First-principles data

Q: What does r2SCAN+U give for MnAlO(PO4) in P21/c (at 300 K)?
A: The 50% thermal conductivity accumulation frequency at 100 nm grain size is 78 cm⁻¹ and the 90% thermal conductivity accumulation frequency at 100 nm grain size is 228 cm⁻¹.

Task: estimate the r2SCAN+rVV10 result for RbCu$_{2}$ThCl$_{8}$ in P-1.
Answer: net magnetization 0.00 μB per atom

Q: What does r2SCAN+rVV10 give for Rb2MnSiSe4 in Fddd?
A: The E$_{hull}$ is 38 meV/atom, the atomization energy per atom is 3.66 eV/atom and the density is 3.80 g/cm^3.

Task: estimate the DFT-HSE06 result for SnGeC$_{4}$ in P3m1.
Answer: E$_{f}$ 1.13 eV/atom

Q: What does r2SCAN+rVV10 shifted to the HSE06 gap give for Ba$_{2}$SmInTe$_{5}$ in Cmc2$_{1}$?
A: The refractive index along the a axis at 589 nm is 3.21, the real part of the refractive index for E ∥ b at 589 nm is 2.96 and the refractive index at 589 nm for light polarized along c is 3.24.

Q: What does a dielectric-dependent hybrid+SOC give for the Ca0.5Ba0.5HfO3–Ca0.5Sr0.5ZrO3 heterointerface, strained to Ca0.5Ba0.5HfO3 (001) (remark: this method failed a lab check: barrier for electrons)?
A: The electron barrier from Ca0.5Ba0.5HfO3 into Ca0.5Sr0.5ZrO3 is -0.054 eV.

Q: What does DFT-HSE06 give for the (100) face of tetragonal SrGaAlSe4 in P4/nbm (11.5 Å thick film)?
A: The calculated band gap is 3.08 eV.

Task: estimate the r2SCAN+rVV10 result for 3R-MoSe$_{2}$ in R3m (at 600 kelvin).
Answer: cubic force at classical thermal amplitudes (% of harmonic) 17, percentage of the inverse lifetime of heat-carrying phonons due to four-phonon collisions 4 and coherence contribution to lattice thermal conductivity in percent 0.00

Q: What does DFT-HSE06 give for Sr$_{2}$FeScAsO$_{3}$ in P4/nmm?
A: The calculated direct gap E$_{g}$^dir is 1.32 eV.

Task: estimate the DFT-r2SCAN result for CaPd$_{2}$Ge in Pnma.
Answer: 3d-projected local density of states at the Fermi level per eV per calcium atom 0.24, 4d-projected local density of states at the Fermi level per eV per palladium atom 0.22, 4s-projected local density of states at the Fermi level per eV per germanium atom 0.037 and 4p-projected local density of states at the Fermi level per eV per germanium atom 0.52

Task: estimate the DFT-HSE06 result for the Va$_{S}$ defect in KNdS$_{2}$ in R-3m (remark: further charges may be stable; 4f levels left out).
Answer: (+2/+1) defect level above the top of the valence band 2.10 eV, (+2/+1) defect level below the bottom of the conduction band 1.03 eV, (+1/0) defect level above the top of the valence band 2.98 eV and (+1/0) defect level below the bottom of the conduction band 0.15 eV

Task: estimate the DFT-r2SCAN result for Sc2Ir3Sn2 in R3m.
Answer: volume 18.4 Å3/atom

Q: What does DFT-r2SCAN give for TlCuFe2Se2S2 in P2?
A: The density is 4.94 g/cm^3, the formation energy with respect to competing phases is 33 meV/atom and the atomization energy per atom is 3.77 eV/atom.

Task: estimate the MACE-MPA-0 (machine-learned potential) result for In2Al5As4Bi3 in R3m (-0.8% uniaxial strain along [1-100]).
Answer: softest optical mode frequency at q = 0 (negative if unstable) 17.43 cm⁻¹

Q: What does vdW-DF3-opt2 give for Mg$_{2}$SeTe in P3m1?
A: The volume is 29.9 Å3/atom.

Task: estimate the DFT-r2SCAN result for NaCaRh$_{4}$Ge$_{4}$ in P4/mmm.
Answer: unscreened Drude plasma energy 4.18 eV, smallest principal Drude plasma energy ħω_p 3.82 eV, lowest bulk plasmon energy 14.90 eV, α$_{s}$ (opaque sample) 47 %, luminous transmittance T$_{lum}$ for a 10 nm thin film 29 % and width of the energy range where the principal components of Re ε differ in sign 0.00 eV

Task: estimate the DFT-r2SCAN result for CoMnN2 in R3m.
Answer: net magnetization 0.00 μB per atom

Q: What does rMS-RPBEl give for PbTi$_{2}$HfO$_{6}$ in Fm-3m (P = 8 GPa) (remark: doubtful)?
A: The net magnetization is 0.16 μB per atom.

Q: What does r2SCAN+rVV10 give for BiAl2Te4 in P4/nnc?
A: The slope of E$_{g}$ versus pressure is -101 meV/GPa, the calculated bandgap volume deformation potential α$_{V}$ is 2.11 eV, the calculated slope of the minimum direct gap vs. ln(V/V$_{0}$) is 1.94 eV and the bulk modulus (K) is 21.0 GPa.

Q: What does PBEsol+U+V (U and V by linear response) give for double perovskite La$_{2}$NiIrO$_{6}$ (element: Ir)?
A: The largest magnetic moment on any atom calculated with PBEsol+U+V is 1.70 μB.

Q: What does DFT-r2SCAN give for Ba3Si6O12N2 in P-3 (at 600 K)?
A: The 50% thermal conductivity accumulation frequency at 100 nm grain size is 106 cm⁻¹ and the 90% thermal conductivity accumulation frequency at 100 nm grain size is 614 cm⁻¹.

Q: What does r2SCAN+rVV10 give for La$_{6}$GeAs$_{2}$Te$_{3}$ in C2/m?
A: The calculated band gap is 0.00 eV.

Q: What does DFT-r2SCAN give for Ca3LaGaSb4 in P-1?
A: The calculated band gap is 0.00 eV.

Q: What does DFT-r2SCAN give for KSbTe$_{2}$ in R-3m?
A: The calculated direct gap E$_{g}$^dir is 1.40 eV and the calculated E$_{g}$ (with SOC) is 0.82 eV.

Task: estimate the DFT-r2SCAN result for the (101) facet of AgAlSe$_{2}$ in P4$_{2}$/m (8.6 Å thick film).
Answer: VBM depth below vacuum 6.05 eV

Task: estimate the r2SCAN+rVV10 result for AuTaTe$_{5}$ in Cmcm.
Answer: reflectance at 450 nm 38 %, reflectance at 550 nm 47 %, reflectance at 633 nm 52 % and reflectance at 650 nm 52 %

Task: estimate the r2SCAN+rVV10 with HSE06 band edges result for the Li$_{i}$ defect in rock-salt CaSe (under the most favorable growth conditions for the defect).
Answer: E$_{form}$ (E$_{F}$ at midgap) -0.12 eV

Q: What does DFT-r2SCAN give for the (102) facet of Ag$_{4}$Cu$_{3}$F$_{10}$ in I4/mmm (CuF$_{2}$-terminated, with AgF, AgF, CuF$_{2}$ and AgF beneath)?
A: The outward relaxation of surface Cu atoms relative to the slab center is -0.61 Å.

Q: What does DFT-r2SCAN give for Rb2BaMo2O8 in R-3m?
A: The B/G ratio is 2.44, the longitudinal wave velocity is 3.64 km/s, the transverse sound velocity is 1.87 km/s, the mean sound velocity v$_{m}$ is 2.10 km/s, the Debye temp. is 238 K and the minimal lattice thermal conductivity (k$_{min}$) is 0.59 W/(m K).

Q: What does r2SCAN+U give for SrCa7Mn6Al2O20 in P1?
A: The shortest Al–O distance is 1.73 Å, the shortest Mn–O distance is 1.85 Å, the shortest Ca–O distance is 2.26 Å and the shortest Sr–O distance is 2.62 Å.

Experiment gives Ca5Si6O16(OH)2(H2O)5 (clinotobermorite) a density of 2.58 g/cm³ (single crystal).
Q: What does r2SCAN+rVV10 give for Ca$_{5}$Si$_{6}$O$_{17}$·6H$_{2}$O in Cm?
A: The density is 2.68 g/cm^3, the formation energy with respect to competing phases is 33 meV/atom and the atomization energy per atom is 5.30 eV/atom.

Task: estimate the DFT-r2SCAN result for V$_{4}$MnIr$_{5}$ in P4/mmm.
Answer: 3d orbital population per V atom (occupied states) 3.8, occupied V 3d band center relative to the Fermi level -2.19 eV, 3d orbital population per Mn atom (occupied states) 5.5, occupied Mn 3d band center relative to the Fermi level -3.01 eV, 5d orbital population per Ir atom (occupied states) 7.9 and occupied Ir 5d band center relative to the Fermi level -3.49 eV